Simulation summary

formula & space group & theory & result \\
\hline
YMg11Rh & C2/m & r2SCAN meta-GGA & energy above hull 36 meV/atom; cohesive energy 2.31 eV/atom; states at Fermi level 0.56 per eV per atom; unenhanced Sommerfeld coefficient 17.3 mJ/(mol K²); density 2.67 g/cm³ \\
Mn2Ir5GaB2 & P4/mbm & r2SCAN meta-GGA & energy above hull 0.0 meV/atom; cohesive energy 6.22 eV/atom; states at Fermi level 0.23 per eV per atom; unenhanced Sommerfeld coefficient 5.4 mJ/(mol K²); density 15.15 g/cm³; formation energy with spin-orbit coupling -0.466 eV/atom \\
LaIrCuGa2 & P4/nmm & r2SCAN meta-GGA & energy above hull 13 meV/atom; cohesive energy 4.78 eV/atom; states at Fermi level 0.49 per eV per atom; unenhanced Sommerfeld coefficient 5.75 mJ/(mol K²); density 9.57 g/cm³; formation energy with spin-orbit coupling -0.649 eV/atom \\
CaMg6Al & Amm2 & r2SCAN meta-GGA & energy above hull 106 meV/atom; cohesive energy 1.98 eV/atom; states at Fermi level 0.44 per eV per atom; unenhanced Sommerfeld coefficient 8.24 mJ/(mol K²); density 1.87 g/cm³ \\